Simulation summary

r2SCAN with spin–orbit coupling run on C34H20N2O8 in P-1 finished: valence-band spin splitting = 0.00 meV, spin-splitting parameter α of the valence band = 0.00 eV Å, magnitude of the conduction-band spin splitting = 0.00 meV, k-linear conduction-band spin-splitting coefficient = 0.00 eV Å
r2SCAN with spin–orbit coupling run on SrIn2SnO6 in R-3 finished: valence-band spin splitting = 0.00 meV, spin-splitting parameter α of the valence band = 0.00 eV Å, magnitude of the conduction-band spin splitting = 0.00 meV, k-linear conduction-band spin-splitting coefficient = 0.00 eV Å
r2SCAN with spin–orbit coupling run on K3LiCe2S6 in C2/m finished: valence-band spin splitting = 0.00 meV, spin-splitting parameter α of the valence band = 0.00 eV Å, magnitude of the conduction-band spin splitting = 0.00 meV, k-linear conduction-band spin-splitting coefficient = 0.00 eV Å
r2SCAN with spin–orbit coupling run on Rb2ReOCl5 in I4mm finished: valence-band spin splitting = 0.00 meV, magnitude of the conduction-band spin splitting = 0.00 meV
r2SCAN with spin–orbit coupling run on TlGeS2 in Pnma finished: valence-band spin splitting = 0.00 meV, spin-splitting parameter α of the valence band = 0.00 eV Å, magnitude of the conduction-band spin splitting = 0.00 meV, k-linear conduction-band spin-splitting coefficient = 0.00 eV Å
r2SCAN with spin–orbit coupling run on Rb4K2SbAs in P-6m2 finished: valence-band spin splitting = 74 meV, magnitude of the conduction-band spin splitting = 0.00 meV
r2SCAN with spin–orbit coupling run on RbK3Au2Bi2 in Pm finished: valence-band spin splitting = 56 meV, magnitude of the conduction-band spin splitting = 23 meV, k-linear conduction-band spin-splitting coefficient = 0.59 eV Å
r2SCAN with spin–orbit coupling run on AgBi2O3F in P21/m finished: valence-band spin splitting = 0.00 meV, spin-splitting parameter α of the valence band = 0.00 eV Å, magnitude of the conduction-band spin splitting = 0.00 meV, k-linear conduction-band spin-splitting coefficient = 0.00 eV Å
r2SCAN with spin–orbit coupling run on BaAs in P-6m2 finished: valence-band spin splitting = 14 meV, magnitude of the conduction-band spin splitting = 0.00 meV
r2SCAN with spin–orbit coupling run on ZrTaN3 in Pnma finished: valence-band spin splitting = 0.00 meV, spin-splitting parameter α of the valence band = 0.00 eV Å, magnitude of the conduction-band spin splitting = 0.00 meV, k-linear conduction-band spin-splitting coefficient = 0.00 eV Å
r2SCAN with spin–orbit coupling run on Cs4Sn3Br10 in I4/mmm finished: valence-band spin splitting = 0.00 meV, spin-splitting parameter α of the valence band = 0.00 eV Å, magnitude of the conduction-band spin splitting = 0.00 meV, k-linear conduction-band spin-splitting coefficient = 0.00 eV Å
r2SCAN with spin–orbit coupling run on Fr2TlLuF6 in Fm-3m finished: valence-band spin splitting = 0.00 meV, spin-splitting parameter α of the valence band = 0.00 eV Å, magnitude of the conduction-band spin splitting = 0.00 meV, k-linear conduction-band spin-splitting coefficient = 0.00 eV Å